Calculated properties

With PBE+D3(BJ), we obtain for Sb₄OSe₄Te [Cm, no. 8] a unit cell volume of 527.7 Å³ and a number of formula units Z of 2.

With DFT-r2SCAN, we obtain for Mg₂Zr₂Nb [I4/mmm, no. 139] a unit cell volume of 220.1 Å³ and a number of atoms in the cell of 10.

With DFT-r2SCAN, we obtain for SrCaNI [R3̄m, no. 166] a unit cell volume (hexagonal axes) of 596.2 Å³, a number of atoms in the cell of 24 and a volume per atom of 24.84 Å³.

Calculations on sphene (CaTiSiO₅) [C2/c, no. 15] with DFT (LDA) yield a unit cell volume of 354.6 Å³ and a number of formula units Z of 4.

With DFT-PBEsol, we obtain for HgN4H8Cl2 [C2/m] a unit cell volume (Z = 2) of 304.7 Å³ and a volume per atom of 10.16 Å³.

Calculations on ReB₃ [R3̄m, no. 166] with WC yield a unit cell volume (hexagonal axes) of 218.0 Å³, a number of formula units Z of 6 and a volume per atom of 9.083 Å³.

With r²SCAN+rVV10, we obtain for Ac₆CrSi₂S₁₄ [P1, no. 1] a unit cell volume (23 atoms) of 575.0 Å³.

Calculations on Sn₃Ge₇C₂ [Cm, no. 8] with DFT-r2SCAN yield a unit cell volume of 513.7 Å³ and a number of atoms in the cell of 24.

With optB88-vdW, we obtain for IrO2 [P42/mnm] a unit cell volume (Z = 2) of 64.87 Å³.

With DFT-r2SCAN, we obtain for HgGa₂O₄ [Pnma, no. 62] a unit cell volume of 332.6 Å³ and a number of atoms in the cell of 28.

Calculations on Mg₂HfGa [P4/mmm, no. 123] with SCAN+rVV10 yield a unit cell volume (4 atoms) of 74.56 Å³.

Calculations on MnBi₂Te₄ [R3̄m, no. 166] with DFT (LDA) yield a unit cell volume (hexagonal axes) of 631.5 Å³ and a number of formula units Z of 3.

Calculations on In₃AlN₂SbP [Cm, no. 8] with optPBE-vdW yield a unit cell volume of 346.0 Å³ and a number of formula units Z of 2.

With DFT-HSE06, we obtain for MnRh2O4 [Fd-3m] a unit cell volume (56 atoms) of 635.0 Å³ and a volume per atom of 11.34 Å³.

Calculations on Mn2Rh [Cmcm] with r²SCAN+rVV10 yield a unit cell volume of 164.9 Å³ and a number of atoms in the cell of 12.

Calculations on HgSb4S8 [C2/c] with revPBE+D3 yield a unit cell volume of 2331 Å³ and a number of formula units Z of 8.